DFT results

Cu2AsF6 (space group C2/c); r²SCAN+rVV10; atomic volume 13.2 Å³/atom
Y2CdTe (space group Cmcm); r²SCAN; atomic volume 28.3 Å³/atom
ScHfSn (space group P4/nmm); r²SCAN; atomic volume 23.3 Å³/atom
Ca2OS (space group R-3m); PET-OMat-S (machine-learned potential); atomic volume 18.4 Å³/atom
SnPo (space group F-43m); LDA; atomic volume 45.8 Å³/atom
TaSe5 (space group Cmcm); rev-vdW-DF2; atomic volume 24.7 Å³/atom
CdHg3S2TeSe (space group Amm2); PBEsol; atomic volume 28.4 Å³/atom
CsRbPuO3 (space group C2/c); r²SCAN; atomic volume 24.2 Å³/atom
LaHfNbO6 (space group P-31c), +1% biaxial strain in the (0001) plane; SevenNet-l3i5+D3(BJ) (machine-learned potential); atomic volume 14.4 Å³/atom
SnC8Si3 (space group P3m1); PBEsol; atomic volume 9.6 Å³/atom
La2Os2Cl (space group P63/mmc); r²SCAN+rVV10; atomic volume 25.9 Å³/atom
AgHfF5 (space group Immm); r²SCAN; atomic volume 17.7 Å³/atom